- MgSb₂O₆ (magnesium antimonate) in P-31m, trigonal: r²SCAN+rVV10 unit cell volume (9 atoms) 103.9 Å³, volume per atom 11.54 Å³
- gold gallium antimonide Au₅GaSb in P4/mmm, tetragonal: r²SCAN unit cell volume 137.0 Å³, number of formula units Z 1
- barium platinum arsenide BaPtAs₂ in P2/m, monoclinic: r²SCAN+rVV10 cell volume V (4 atoms) 100.0 Å³
- La₂Rh₄CoBi₃ intermetallic in P-4m2, tetragonal: HISS unit cell volume (10 atoms) 218.0 Å³
- Sc₂S₃ (scandium sesquisulfide) in R-3, rhombohedral: r²SCAN+D3(BJ) unit cell volume (hexagonal axes) 640.5 Å³, number of atoms in the cell 30, volume per atom 21.35 Å³
- BaAg₂GeSSe₃ in Cm, monoclinic: SevenNet-0 (machine-learned potential) conventional cell volume 434.9 Å³, number of formula units Z 2
- MoNb₃C₂N₂ in P3m1, trigonal: r²SCAN unit cell volume (Z = 1) 87.32 Å³, volume per atom 10.92 Å³
- Rb6OI2 in Fm-3m: r²SCAN+rVV10 cell volume (Z = 4) 1636 Å³
- lithium lanthanum aluminum oxide Li₂LaAlO₄ in I-42m, tetragonal: PET-OMAD-S (machine-learned potential) unit cell volume 183.7 Å³, number of formula units Z 2
- In₂AlAsSb₂ in P3m1, trigonal: HSE volume of the unit cell 369.5 Å³, number of atoms in the cell 12
- HfNb2WN4 in Pmm2: r²SCAN conventional cell volume (8 atoms) 85.73 Å³
- InP in P-6m2: GFN1-xTB (tight binding) unit cell volume (2 atoms) 41.51 Å³
- Be₂Zn₃SSe₄ in R3m, rhombohedral: GGA-PBEsol cell volume (hexagonal axes) 589.0 Å³, number of atoms in the cell 30, volume per atom 19.63 Å³
- strontium lanthanum silver telluride SrLaAgTe₃ in Pnma, orthorhombic: r²SCAN+rVV10 unit cell volume 785.8 Å³, number of formula units Z 4, volume per atom 32.74 Å³
- AlGa3Sb4 in P-43m: r²SCAN+rVV10 volume of the conventional unit cell 229.1 Å³, number of atoms in the cell 8
- cobalt triantimonide skutterudite: r²SCAN cell volume V (Z = 8) 742.6 Å³, volume per atom 23.21 Å³
- magnesium bismuth nitride Mg₆Bi₂N in Fm-3m, cubic: HSE volume of the unit cell 734.0 Å³, number of formula units Z 4, volume per atom 20.39 Å³
- Y3BiTe2 in C2/m: HISS cell volume V 356.2 Å³, number of formula units Z 2
- Be₁₂Ta intermetallic in I4/mmm, tetragonal: GGA-PBE cell volume (26 atoms) 224.2 Å³
- MnSO4 in Cmcm: r²SCAN+rVV10 unit cell volume 283.2 Å³, number of atoms in the cell 24
- SrMg₉In₃ intermetallic in C2/m, monoclinic: r²SCAN unit cell volume (Z = 2) 636.0 Å³, volume per atom 24.46 Å³
- Mg4YSc3Ir2 in Amm2: PET-OMAD-S (machine-learned potential) unit cell volume 421.4 Å³, number of atoms in the cell 20, volume per atom 21.07 Å³
- calcium palladium aluminum germanide CaPdAl₂Ge in I4mm, tetragonal: r²SCAN+rVV10+SOC cell volume (10 atoms) 188.0 Å³
- LiHfPtTl intermetallic in F-43m, cubic: r²SCAN+rVV10 unit-cell volume 273.8 Å³, number of atoms in the cell 16
- Ag₃AsO₄ (silver(I) arsenate) in P-43n, cubic: HSE unit cell volume (16 atoms) 237.1 Å³
- Sn₂Cd₂S₃Se in Pmm2, orthorhombic: r²SCAN volume of the unit cell 243.1 Å³, number of formula units Z 1, volume per atom 30.39 Å³
- Al (aluminum): PET-MAD-S 1.6 (machine-learned potential) unit cell volume (4 atoms) 63.72 Å³
- PtAuAg2 in P4mm: r²SCAN cell volume 66.80 Å³, number of atoms in the cell 4
- Y₅Pd₂Al intermetallic in I4/mcm, tetragonal: r²SCAN unit cell volume (Z = 4) 816.0 Å³
- yttrium gallium tin germanide Y₄Ga₂SnGe₃ in Cm, monoclinic: HSE unit cell volume 450.1 Å³, number of formula units Z 2
- zirconium titanium vanadium silicide ZrTiV₂Si₈ in C222, orthorhombic: GGA-PBE volume of the conventional unit cell 340.0 Å³, number of formula units Z 2
- Mg₂Pd₂Ga intermetallic in Immm, orthorhombic: BEEF-vdW cell volume (10 atoms) 181.2 Å³